formula; space group; functional; result
Y3Au2Zn; P4/mmm; DFT-r2SCAN; "E_hull 23 meV atom⁻¹; cohesive energy 4.19 eV atom⁻¹; electronic DOS g(EF) 0.57 per eV per atom; bare linear specific-heat coefficient γb 8.04 mJ/(mol K²); mass per unit volume 8.78 g/cc; energy of formation including the spin-orbit interaction -0.764 eV atom⁻¹"
ordered FeRh2Ga0.5Al0.5; P4/mmm, No. 123; DFT-r2SCAN; "E_hull 0.0 meV atom⁻¹; cohesive energy 5.33 eV atom⁻¹; electronic DOS g(EF) 0.91 per eV per atom; bare linear specific-heat coefficient γb 8.64 mJ/(mol K²); mass per unit volume 9.62 g/cc"